DFT results

| Compound | Symmetry | Case | Method | Remark | Result |
|---|---|---|---|---|---|
| ScNiAl2 | Cmcm | - | a learned potential, harmonic, at constant volume, without any electrons' part, on a structure that the potential relaxed and DFT didn't | - | constant-volume heat capacity C<sub>V</sub> at 298 K (MLIP, harmonic approximation) 89.2 J/(mol K) |
| SrV2O6 | Pnma | - | r2SCAN | - | molar heat capacity at constant volume at 50 K 25.2 J/(mol K); molar heat capacity at constant volume at 100 K 71.1 J/(mol K); molar heat capacity at constant volume at 200 K 133.2 J/(mol K); molar heat capacity at constant volume at 298 K 164.7 J/(mol K); molar heat capacity at constant volume at 600 K 203.4 J/(mol K); molar heat capacity at constant volume at 1000 K 216.0 J/(mol K) |
| amorphous Hf–Lu–Al–O–N (32.8 at.% Hf, 4.7 at.% Lu, 2 at.% Al, 30.3 at.% O and 30.3 at.% N) | - | - | r²SCAN+rVV10 | a learned potential made the glass | vibrational entropy S<sub>vib</sub> at 300 K 2.54 k_B per atom; vibrational zero-point energy 67.3 meV/atom |
| ordered Hf<sub>0.5</sub>Ti<sub>0.5</sub>Zn | Fm-3m | - | r2SCAN | - | energy above the convex hull 31 meV/atom; E<sub>coh</sub> per atom 3.72 eV/atom; D(E<sub>F</sub>) 0.22 per eV per atom; Sommerfeld constant without mass enhancement 1.06 mJ/(mol K²); density ρ 9.01 g/cm³; formation energy with SOC -0.222 eV/atom |
| TlPd<sub>2</sub>TiO<sub>5</sub> | Pmmm | - | PET-MAD, harmonic, on a structure that the potential relaxed and DFT didn't | - | edge ratio ν<sub>high</sub>/ν<sub>low</sub> of the lowest-lying vibrational band gap predicted by an ML potential (1 for a gapless spectrum) 1.05; MLIP zero-point energy E<sub>ZPE</sub> 59.6 meV/atom; S<sub>vib</sub> (298 K, MLIP) 209.7 J/(mol K) |
| AgZnCrF<sub>6</sub> | P-31c | - | r²SCAN+U | - | 50 K vibrational entropy 27.9 J/(mol K); 100 K vibrational entropy 77.4 J/(mol K); 200 K vibrational entropy 168.3 J/(mol K); 298 K vibrational entropy 239.4 J/(mol K); 600 K vibrational entropy 382.5 J/(mol K); 1000 K vibrational entropy 493.2 J/(mol K) |
| BeIn2S4 | I-42m | - | r2SCAN | - | molar heat capacity at constant volume at 50 K 41.3 J/(mol K); molar heat capacity at constant volume at 100 K 81.2 J/(mol K); molar heat capacity at constant volume at 200 K 130.9 J/(mol K); molar heat capacity at constant volume at 298 K 150.5 J/(mol K); molar heat capacity at constant volume at 600 K 168.0 J/(mol K); molar heat capacity at constant volume at 1000 K 172.2 J/(mol K) |
| YAu<sub>2</sub>Zn<sub>3</sub> | P6/mmm | element: Zn | r²SCAN, harmonic | - | edge wavenumber ratio ν<sub>high</sub>/ν<sub>low</sub> for the first gap in the r2SCAN lattice vibration spectrum (1 in the absence of a gap) 1.16; r2SCAN ZPE 21.5 meV/atom; vibrational entropy S<sub>vib</sub> at 298 K (r2SCAN) 257.4 J/(mol K); r2SCAN Zn-projected mean phonon frequency ⟨ω⟩ 131 cm⁻¹; r²SCAN average force constant of zinc 81 N/m; square root of the one-axis MSD of zinc atoms at 0 K calculated with the r²SCAN functional 0.0521 Å |
| TiWV2Ge2 | P4mm | - | PBEsol+DMFT | - | electronic specific heat coefficient C<sub>el</sub>/T 8.814 mJ/(mol K²) |
| tetragonal spinel cadmium manganite (CdMn2O4) | - | - | r²SCAN+U | - | 50 K vibrational entropy 9.8 J/(mol K); 100 K vibrational entropy 35.7 J/(mol K); 200 K vibrational entropy 91.7 J/(mol K); 298 K vibrational entropy 140.0 J/(mol K); 600 K vibrational entropy 246.4 J/(mol K); 1000 K vibrational entropy 331.8 J/(mol K) |
| HfSn<sub>2</sub> | P6<sub>2</sub>22 | - | r2SCAN | - | 50 K vibrational entropy 16.2 J/(mol K); 100 K vibrational entropy 49.2 J/(mol K); 200 K vibrational entropy 94.8 J/(mol K); 298 K vibrational entropy 123.3 J/(mol K); 600 K vibrational entropy 174.9 J/(mol K); 1000 K vibrational entropy 213.0 J/(mol K) |
| SrAl2Si2O8 | C2/c | - | r2SCAN | - | 50 K vibrational entropy 18 J/(mol K); 100 K vibrational entropy 58 J/(mol K); 200 K vibrational entropy 142 J/(mol K); 298 K vibrational entropy 216 J/(mol K); 600 K vibrational entropy 389 J/(mol K); 1000 K vibrational entropy 540 J/(mol K) |